First-principles data

Q: What does HSE06 hybrid DFT give for TiCrLaBaO₆ in F4̄3m, No. 216?
A: The calculated minimum direct energy gap is 3.53 eV.